Calculations on AgRu3Sc4 (space group R-3m) with DFT-r2SCAN yield a cell volume V (hexagonal axes) of 407.5 Å³ and a number of atoms in the cell of 24.

Calculations on Ge3AsTe4 (space group R-3m) with r²SCAN+D4 yield a cell volume V (hexagonal axes, Z = 6) of 1358 Å³.

Calculations on CuO2Sc (space group P3m1) with DFT-PBE yield a cell volume V of 47.89 Å³, a number of formula units Z of 1 and a volume per atom of 11.97 Å³.

Calculations on CFeNb2 (space group R-3m) with DFT-PBEsol yield a cell volume V (hexagonal axes) of 158.8 Å³ and a number of atoms in the cell of 12.

With r²SCAN+U, we obtain for Br6FeNb (space group C2) a cell volume V of 498.1 Å³ and a number of atoms in the cell of 16.

With r²SCAN+D4, we obtain for GaAlP2 (space group P3m1) a cell volume V of 80.72 Å³ and a number of atoms in the cell of 4.

Calculations on BaBeAlI7 (space group P1) with r²SCAN+rVV10 yield a cell volume V of 833.4 Å³, a number of atoms in the cell of 20 and a volume per atom of 41.67 Å³.

Calculations on In5AlAs2P2Sb2 (space group Pm) with PET-OMAD-S (machine-learned potential) yield a cell volume V of 340.1 Å³ and a number of formula units Z of 1.

With DFT (LDA), we obtain for WMoO6 (space group P4mm) a cell volume V of 108.8 Å³ and a number of formula units Z of 1.

Calculations on Be4CoNi3 (space group R3) with DFT-r2SCAN yield a cell volume V (hexagonal axes, 24 atoms) of 216.5 Å³ and a volume per atom of 9.020 Å³.

With DFT-r2SCAN, we obtain for LaNbO (space group P2_1/m) a cell volume V (Z = 24) of 1275 Å³.

With PET-MAD-S 1.6 (machine-learned potential), we obtain for half-Heusler GePtTi a cell volume V of 210.5 Å³ and a number of formula units Z of 4.